crystal  symmetry  functional  result
rhombohedral K2PbTe3O12  R-3m  r²SCAN  principal EFG component Vzz at the K site -0.137 ×10²¹ V/m²; asymmetry parameter η of the K EFG tensor 0.00; abs(CQ) for K 0.200 MHz; highest zero-field quadrupole resonance frequency of the K nuclei 0.100 MHz; principal EFG component Vzz at the Pb site 3.17 ×10²¹ V/m²; asymmetry parameter η of the Pb EFG tensor 0.00
chalcopyrite AgGaS2  I-42d  r²SCAN  principal EFG component Vzz at the Ag site 5.43 ×10²¹ V/m²; asymmetry parameter η of the Ag EFG tensor 0.00; principal EFG component Vzz at the Ga site -0.112 ×10²¹ V/m²; asymmetry parameter η of the Ga EFG tensor 0.00; abs(CQ) for Ga 0.461 MHz; highest zero-field quadrupole resonance frequency of the Ga nuclei 0.231 MHz
Zr3RhAl3  Cmcm  r²SCAN  principal EFG component Vzz at the Rh site 6.98 ×10²¹ V/m²; asymmetry parameter η of the Rh EFG tensor 0.79
monoclinic Ca(NH3)2Br2  C2/m  r2SCAN+rVV10  principal EFG component Vzz at the Ca site -4.52 ×10²¹ V/m²; asymmetry parameter η of the Ca EFG tensor 0.18; abs(CQ) for Ca 4.46 MHz; highest zero-field quadrupole resonance frequency of the Ca nuclei 0.952 MHz; principal EFG component Vzz at the N site -7.01 ×10²¹ V/m²; asymmetry parameter η of the N EFG tensor 0.04
tetragonal Fr3FeCl5  I4/mcm  r2SCAN+U+rVV10  principal EFG component Vzz at the Fe site 19.4 ×10²¹ V/m²; asymmetry parameter η of the Fe EFG tensor 0.00
TaVMn2Fe2Ge2  P-4m2  r²SCAN  principal EFG component Vzz at the Fe site 3.73 ×10²¹ V/m²; asymmetry parameter η of the Fe EFG tensor 0.44
orthorhombic Sc5Ru6Sn  Cmmm  r²SCAN  principal EFG component Vzz at the Sn site -0.62 ×10²¹ V/m²; asymmetry parameter η of the Sn EFG tensor 0.70
rhombohedral RbNaLiAs  R3m  r2SCAN+rVV10  principal EFG component Vzz at the As site 7.60 ×10²¹ V/m²; asymmetry parameter η of the As EFG tensor 0.00; abs(CQ) for As 57.1 MHz; highest zero-field quadrupole resonance frequency of the As nuclei 28.6 MHz
Cu3PO4  P-3m1  r²SCAN  principal EFG component Vzz at the Cu site 4.82 ×10²¹ V/m²; asymmetry parameter η of the Cu EFG tensor 0.64; abs(CQ) for Cu 25.6 MHz; highest zero-field quadrupole resonance frequency of the Cu nuclei 13.7 MHz; principal EFG component Vzz at the P site -1.20 ×10²¹ V/m²; asymmetry parameter η of the P EFG tensor 0.00
orthorhombic CaRhBi2  Cmcm  r2SCAN+rVV10  principal EFG component Vzz at the Bi site 44.7 ×10²¹ V/m²; asymmetry parameter η of the Bi EFG tensor 0.10; abs(CQ) for Bi 456 MHz; highest zero-field quadrupole resonance frequency of the Bi nuclei 76.0 MHz
Mg3As2  Ia-3  r²SCAN  principal EFG component Vzz at the Mg site -0.96 ×10²¹ V/m²; asymmetry parameter η of the Mg EFG tensor 0.71; abs(CQ) for Mg 4.60 MHz; highest zero-field quadrupole resonance frequency of the Mg nuclei 1.28 MHz
Sr2ZnIn2  Amm2  r²SCAN  principal EFG component Vzz at the Zn site 6.16 ×10²¹ V/m²; asymmetry parameter η of the Zn EFG tensor 0.74; abs(CQ) for Zn 18.2 MHz; highest zero-field quadrupole resonance frequency of the Zn nuclei 5.02 MHz
monoclinic NiTi2S4  Cm  r²SCAN  principal EFG component Vzz at the Ni site -2.10 ×10²¹ V/m²; asymmetry parameter η of the Ni EFG tensor 0.21; abs(CQ) for Ni 8.24 MHz; highest zero-field quadrupole resonance frequency of the Ni nuclei 4.15 MHz
orthorhombic SrAu2Al  Pnma  r²SCAN  principal EFG component Vzz at the Sr site -1.45 ×10²¹ V/m²; asymmetry parameter η of the Sr EFG tensor 0.05; abs(CQ) for Sr 10.7 MHz; highest zero-field quadrupole resonance frequency of the Sr nuclei 1.78 MHz; principal EFG component Vzz at the Al site 1.37 ×10²¹ V/m²; asymmetry parameter η of the Al EFG tensor 0.28
triclinic NaAg2RhCl8  P-1  r2SCAN+rVV10  principal EFG component Vzz at the Rh site -2.81 ×10²¹ V/m²; asymmetry parameter η of the Rh EFG tensor 0.51
tetragonal Ba2YO4  I4/mmm  r²SCAN  principal EFG component Vzz at the Ba site -6.27 ×10²¹ V/m²; asymmetry parameter η of the Ba EFG tensor 0.00; abs(CQ) for Ba 35.8 MHz; highest zero-field quadrupole resonance frequency of the Ba nuclei 17.9 MHz; principal EFG component Vzz at the Y site 10.5 ×10²¹ V/m²; asymmetry parameter η of the Y EFG tensor 0.00